- WAl2 in No. 63: HSE12s (remark: without LO-TO splitting) highest optical phonon frequency at Γ 437 cm⁻¹
- RbAgSeTe2 in C2/c: MACE-MPA-0 (machine-learned potential) (remark: without LO-TO splitting) highest optical phonon frequency at Γ 162 cm⁻¹
- LuInTa2O8 in Cm: r2SCAN meta-GGA (remark: without LO-TO splitting) highest optical phonon frequency at Γ 894 cm⁻¹
- Ru5Ni3 in No. 229: DFT (PBEsol) (remark: without LO-TO splitting) highest optical phonon frequency at Γ 257 cm⁻¹
- GeTa2C2Sn in No. 119: HSE06 hybrid DFT (remark: without LO-TO splitting) highest optical phonon frequency at Γ 700 cm⁻¹
- Fe4CoRh in No. 216: HSE06 hybrid DFT (remark: without LO-TO splitting) highest optical phonon frequency at Γ 463 cm⁻¹
- CaCoF5 in No. 15: r2SCAN+U (remark: without LO-TO splitting) highest optical phonon frequency at Γ 602 cm⁻¹
- BaZnOSe in No. 156, with the lattice vectors of BaZnOTe: HISS+SOC (remark: without LO-TO splitting) highest optical phonon frequency at Γ 521 cm⁻¹